Calculated properties

When orthorhombic SnIrTi (Pnma) is calculated with r2SCAN meta-GGA, the interband contribution to ε2 at 3 eV is 18 and the interband contribution to ε2 at 5 eV is 10.
We ran r2SCAN meta-GGA on MoMn2Ni9 (P4/mmm) and found that its 4d orbital population per Mo atom (occupied states) is 5.4, its mean energy of the filled molybdenum 4d states measured from the Fermi level is -3.65 eV, its 3d orbital population per Mn atom (occupied states) is 5.7, its mean energy of the filled manganese 3d states measured from the Fermi level is -2.70 eV, its 3d orbital population per Ni atom (occupied states) is 8.8 and its mean energy of the filled nickel 3d states measured from the Fermi level is -2.30 eV.
We ran r2SCAN meta-GGA on Sr2Pd6SiSb (C2/m) and found that its ρλ along the worst axis is 39.4 ×10⁻¹⁶ Ω m².
When a (1 1 0)-oriented surface of tetragonal SnMgSb2 (I-42d) (SnMgSb2 termination above SnMgSb2, from the bulk band edges) is calculated with r²SCAN+rVV10, the surface IP is 4.96 eV.
When gamma-manganese monosulfide (P63mc) is calculated with r2SCAN meta-GGA, the B/G ratio is 3.41, the longitudinal sound velocity vL is 4.97 km/s, the sound velocity vT (shear mode) is 2.28 km/s, the average sound speed v_avg is 2.57 km/s, the Debye temperature is 276 K and the minimum lattice thermal conductivity is 0.69 W/(m·K). When MnS (NaCl type, Fm-3m) is measured, the Debye temperature is 419 K (from elastic constants).
We ran r2SCAN meta-GGA on monoclinic Cr5AgS8 (Cm) and found that its ΔHf is -0.91 eV/atom.
When monoclinic NbAmYb2O6 (Pc) is calculated with r2SCAN meta-GGA (remark: One compound that might be among its lowest competing phases, Yb5Am11O24 (structure by analogy, space group P1, with 40 atoms in its primitive cell), went uncalculated, so the energy above the hull may be too low), the ΔE_hull is 21 meV atom⁻¹.
When monoclinic CuSrF5 (C2/c) is calculated with r2SCAN meta-GGA, the energy offset ΔE to the next same-spin valence band is 0.24 eV.
When hexagonal Hf2Sc3Sb3 (P63/mcm) is calculated with r2SCAN meta-GGA, the 5p orbital population per Sb atom (occupied states) is 3.7 and the mean energy of the filled antimony 5p states measured from the Fermi level is -3.69 eV.
When tetragonal Zn8AuPt3 (I4/mmm) is calculated with r2SCAN meta-GGA, the 5d orbital population per Pt atom (occupied states) is 9.5, the mean energy of the filled platinum 5d states measured from the Fermi level is -3.41 eV, the 5d orbital population per Au atom (occupied states) is 9.8, the mean energy of the filled gold 5d states measured from the Fermi level is -5.22 eV, the 3d orbital population per Zn atom (occupied states) is 10 and the mean energy of the filled zinc 3d states measured from the Fermi level is -7.30 eV.
When tetragonal hafnium dioxide (P42/nmc) is calculated with r2SCAN meta-GGA, the ΔHf is -3.75 eV/atom. Measurements on HfO2 (monoclinic, P21/c) find a formation enthalpy of -1144.7 kJ/mol, or -3.9547 eV/atom (298 K).
We ran HSE06 hybrid DFT on orthorhombic TiCa2O4 (Fddd) and found that its ion-clamped dielectric constant is 3.23, its refraction index is 1.80, its birefringence is 0.054, its reflectance in the transparent region below the gap is 0.081 and its high-frequency polarizability α∞ is 10.2 Å³ per formula unit.